Formula & Symmetry & Case & Method & Remark & Result \\
\hline
wolframite-type nickel molybdate & - & uniaxial [010] strain of +1.6% & PBEsol+DMFT & - & largest lasting magnetic moment of any d shell in the paramagnetic regime 1.841 μ_B; highest instantaneous on-site magnetic moment of the d electrons 1.890 μ_B \\
CoPd & R-3m, #166 & under an applied pressure of 9 GPa & PBEsol+DMFT & - & largest lasting magnetic moment of any d shell in the paramagnetic regime 1.843 μ_B; highest instantaneous on-site magnetic moment of the d electrons 1.949 μ_B \\
Cl$_{4}$F$_{2}$KPdRb$_{2}$ & C2/m, #12 & - & PBEsol+DMFT & - & largest lasting magnetic moment of any d shell in the paramagnetic regime 0.769 μ_B; highest instantaneous on-site magnetic moment of the d electrons 1.201 μ_B \\
Al$_{3}$Co$_{2}$Fe$_{2}$Si & P4/mmm, #123 & uniaxial [001] strain of +2% & PBEsol+DMFT & - & largest lasting magnetic moment of any d shell in the paramagnetic regime 0.459 μ_B; highest instantaneous on-site magnetic moment of the d electrons 1.673 μ_B; QP mass enhancement 1.556 \\
FeMgPt$_{2}$ & P4/mmm, #123 & (001)-plane biaxial strain: +1%, cell clamped out of plane & PBEsol+DMFT & - & largest lasting magnetic moment of any d shell in the paramagnetic regime 2.834 μ_B; highest instantaneous on-site magnetic moment of the d electrons 2.977 μ_B \\
Ba3Mn2CoO9 & R3m & - & PBEsol+DMFT & - & largest lasting magnetic moment of any d shell in the paramagnetic regime 2.916 μ_B; highest instantaneous on-site magnetic moment of the d electrons 3.137 μ_B \\
Ta2RuSi2 & P4/mbm & - & PBEsol+DMFT & - & largest lasting magnetic moment of any d shell in the paramagnetic regime 0.000 μ_B; highest instantaneous on-site magnetic moment of the d electrons 1.443 μ_B; QP mass enhancement 1.018 \\
Mn$_{2}$PbS$_{6}$ & P-31m, #162 & - & PBEsol+DMFT & not the ground state & largest lasting magnetic moment of any d shell in the paramagnetic regime 2.539 μ_B; highest instantaneous on-site magnetic moment of the d electrons 2.948 μ_B \\
O$_{4}$TiV & Pmc2$_{1}$, #26 & - & PBEsol+DMFT & - & largest lasting magnetic moment of any d shell in the paramagnetic regime 0.934 μ_B; highest instantaneous on-site magnetic moment of the d electrons 1.571 μ_B \\
AlMoO$_{2}$ & R-3m, #166 & - & PBEsol+DMFT & - & largest lasting magnetic moment of any d shell in the paramagnetic regime 0.074 μ_B; highest instantaneous on-site magnetic moment of the d electrons 1.622 μ_B; QP mass enhancement 1.126 \\
Co3Ni3Cu & P63/m & - & PBEsol+DMFT & - & largest lasting magnetic moment of any d shell in the paramagnetic regime 0.999 μ_B; highest instantaneous on-site magnetic moment of the d electrons 1.653 μ_B \\
B2 HfNi & Pm-3m & - & PBEsol+DMFT & - & largest lasting magnetic moment of any d shell in the paramagnetic regime 0.079 μ_B; highest instantaneous on-site magnetic moment of the d electrons 1.054 μ_B; QP mass enhancement 1.157 \\
Cu3Au-type MnNi$_{3}$ & - & - & PBEsol+DMFT & - & largest lasting magnetic moment of any d shell in the paramagnetic regime 3.447 μ_B; highest instantaneous on-site magnetic moment of the d electrons 3.624 μ_B \\
NbPV & P-62m, #189 & - & PBEsol+DMFT & - & largest lasting magnetic moment of any d shell in the paramagnetic regime 0.189 μ_B; highest instantaneous on-site magnetic moment of the d electrons 1.843 μ_B; QP mass enhancement 1.212 \\
Fe3Ni2 & P4/mmm & -0.8% uniaxial strain along [100] & PBEsol+DMFT & - & largest lasting magnetic moment of any d shell in the paramagnetic regime 2.205 μ_B; highest instantaneous on-site magnetic moment of the d electrons 2.573 μ_B \\
α-molybdenum diboride & P6/mmm, #191 & - & PBEsol+DMFT & - & largest lasting magnetic moment of any d shell in the paramagnetic regime 0.148 μ_B; highest instantaneous on-site magnetic moment of the d electrons 1.746 μ_B; QP mass enhancement 1.132 \\